Compound	Symmetry	Theory	Result
YFe6Co6	Immm	DFT (r2SCAN)	magnetisation 1.88 T; spin polarisation at Fermi level -56 %
Fe5(PO4)2(P2O7)2	P21	r2SCAN+U	magnetisation 0.11 T